orthorhombic ordered Hf0.5Ti0.5O2 [Pca2_1, #29] was studied in r2SCAN, where its calculated smallest direct gap equals 3.40 eV.

P3121 BeF2(10-10) on R-3c Al2O3(01-12) was studied in r²SCAN+rVV10 with HSE06 band edges, where its valence band step from the substrate to the film equals -3.09 eV and its conduction band step from the substrate to the film equals -0.222 eV.

Within HSE06, Fe2Nb5VSe20 [Pm] is found to have a calculated band-gap energy of 0.00 eV.

Within r²SCAN with HSE06 band edges, In on Zn's site in ZnPtF6 [R-3] (remark: further charges may be stable) is found to have an ε(0/+) − Ev of 2.51 eV and an Ec − ε(0/+) of 1.85 eV.